Calculated properties

At the DFT-r2SCAN level, AlCaLa (R-3m) shows a computed energy gap of 0.00 eV. According to DFT-r2SCAN, LaOPRu (P4/nmm) has a heat of formation of -2.25 eV/atom. At the r2SCAN+rVV10 level, bcc Na(110) on a hexagonal ZrB2(10-11) substrate shows a work of separation of 1.25 J m⁻², a shortest distance across the interface of 2.69 angstrom and a Φ(Na) − Φ(ZrB2) of -1.25 eV. According to r2SCAN+rVV10, InCmBr6 (C2) has a NN In–Br separation of 2.69 angstrom and a shortest Cm–Br bond length of 2.86 angstrom. At the HSE06+BSE level, ordered Mg0.4Zn0.6O (I-4m2) (-3% biaxial strain in (001), no Poisson relaxation) shows an EB of the lowest-lying direct exciton of 0.504 eV, a lowest bright exciton energy of 2.752 eV and a refractive index n at 589 nm with electron-hole interaction of 1.992. At the r2SCAN+rVV10 level, Cl4F2K2Re (I4/mmm) shows an average volume of potassium atoms by Bader partitioning of 20.7 Å^3, an average volume of rhenium atoms by Bader partitioning of 12.6 Å^3, an average volume of chlorine atoms by Bader partitioning of 29.0 Å^3 and an average volume of fluorine atoms by Bader partitioning of 17.0 Å^3. At the DFT-r2SCAN level, the (110) surface of BaSi6ON8 (Imm2) (ending in half a plane of Ba over N) shows an E_surf of 1.89 J m⁻². At the PBE0 level, chalcopyrite cadmium silicon phosphide shows an orientation-averaged shear modulus G of 43.9 GPa, a Young's modulus (isotropic average) of 112 GPa, a Poisson's ratio of a randomly oriented polycrystal of 0.278, a second-order elastic constant C11 of 130 GPa, a second-order elastic constant C12 of 59.6 GPa and a second-order elastic constant C13 of 67.1 GPa. At the DFT-r2SCAN level, Pd3RhSi4 (Pm) shows an ε2^inter(0.5 eV) of 41, an ε2^inter(0.75 eV) of 15, an ε2^inter(1 eV) of 9.6, an ε2^inter(1.25 eV) of 12, an ε2^inter(1.5 eV) of 14 and an ε2^inter(2 eV) of 16. At the DFT-r2SCAN level, Ga12IrSc4 (Im-3m) shows an ε2^inter(3 eV) of 16 and an ε2^inter(5 eV) of 11. At the r2SCAN+rVV10 level, C7H5NSSe (P21/c) shows an electron effective mass of 2.60 m0. At the r2SCAN+rVV10 level, Ag2S2SnTe2Zn (Fmm2) shows a mean onsite force constant of the silver atoms of 52 N/m, a mean onsite force constant of the zinc atoms of 82 N/m, a mean onsite force constant of the tin atoms of 164 N/m, a mean onsite force constant of the tellurium atoms of 111 N/m and a mean onsite force constant of the sulfur atoms of 119 N/m.